compound & space group & theory & remark & result \\
\hline
lead hafnate & No. 87 & DFT (PBEsol) & - & unit cell volume 668.7 Å³; number of formula units Z 8 \\
Na6WO4(O2)2 & No. 11 & DFT (r2SCAN) & - & cell volume V (Z = 2) 438.3 Å³; volume per atom 14.61 Å³ \\
intermetallic TaRu2In & No. 225 & PET-OMat-S (machine-learned potential) & - & unit cell volume 259.0 Å³; number of atoms in the cell 16 \\
scandium monotelluride & No. 194 & PET-OMAD-S (machine-learned potential) & - & cell volume V (8 atoms) 194.6 Å³ \\
Rb2PbBr4 (rubidium lead bromide) & No. 12 & DFT (r2SCAN) & doubtful: it relaxed to a cell whose proportions differ from the given one's by over 8% & unit cell volume (Z = 2) 524.8 Å³ \\
WSi5C6 & P3m1 & HISS & - & unit cell volume (12 atoms) 126.7 Å³ \\
Hf3SnO8 & C222 & DFT (PBEsol) & - & cell volume V 331.4 Å³; number of atoms in the cell 24 \\
Zr2SnS6 (zirconium tin sulfide) & No. 12 & r²SCAN+rVV10 & - & conventional cell volume (18 atoms) 437.8 Å³; volume per atom 24.32 Å³ \\
intermetallic Pt2Cu3Au3 & No. 10 & DFT (r2SCAN) & - & unit cell volume 119.7 Å³; number of formula units Z 1 \\
KGaSnSe4 (potassium gallium tin selenide) & No. 23 & LAK & - & unit cell volume (Z = 2) 453.0 Å³; volume per atom 32.36 Å³ \\
Zr4C3N & No. 221 & PET-OMat-S (machine-learned potential) & - & unit-cell volume (8 atoms) 102.6 Å³ \\
SrAuSi3 (strontium gold silicide) & No. 107 & vdW-DF3-opt2 & - & conventional cell volume (Z = 2) 194.0 Å³ \\